DFT results

cesium niobate in R3m by MACE-MPA-0 (machine-learned potential) (remark: doubtful: the cell is unstable against strain in DFT) => elastic constant C11 125.2 GPa, elastic constant C12 41.34 GPa, elastic constant C13 10.81 GPa, elastic constant C33 146.4 GPa, elastic constant C44 6.68 GPa
ZrFe4Ni in F-43m by r2SCAN => shear modulus 74.7 GPa, Young's modulus 194 GPa, Poisson ratio 0.30, density 7.77 g/cm³, hydrostatic bulk modulus 158 GPa, universal anisotropy index 0.18
silicon carbide in P3m1, (11$\bar{2}$0)-plane biaxial strain: +3%, cell clamped out of plane by PET-OMAD-S (machine-learned potential) => lowest optical phonon at the zone centre (negative if imaginary) 159.2 cm⁻¹
Li$_{2}$SnZn in F$\bar{4}$3m by SevenNet-0 (machine-learned potential) => formation energy -0.33 eV per atom
CoMg$_{5}$O$_{6}$ in C2/m by r2SCAN+U => net magnetic moment 0.00 μB per atom
Ga$_{3}$HfY in Cmcm by r2SCAN => field gradient Vzz (Y) -2.09 ×10²¹ V/m², field gradient's asymmetry (Y) 0.05, field gradient Vzz (Hf) -9.81 ×10²¹ V/m², field gradient's asymmetry (Hf) 0.20, quadrupole coupling size (Hf) 799 MHz, highest NQR line (Hf) 171 MHz
ordered InAs$_{0.875}$P$_{0.125}$ in F$\bar{4}$3m by HSE06 => formation energy -0.34 eV per atom
IrMnTi$_{2}$ in P4/mmm by r2SCAN => quadrupole coupling size (Mn) 30.6 MHz, highest NQR line (Mn) 9.18 MHz